Calculated properties

r2SCAN shifted to the HSE06 gap predicts that Hg3OCl4 [P213] has a direct optical absorption onset E_onset at 10 μm⁻¹ of 4.23 eV, a direct optical absorption coefficient α at λ = 589 nm of 0.00 per μm and an ideal PCE at 0.5 μm absorber thickness (direct transitions only) of 2.2 %.

r2SCAN shifted to the HSE06 gap predicts that RuAgLi2Cl8 [P2/m] has a direct optical absorption onset E_onset at 10 μm⁻¹ of 1.48 eV and an ideal PCE at 0.5 μm absorber thickness (direct transitions only) of 27.4 %.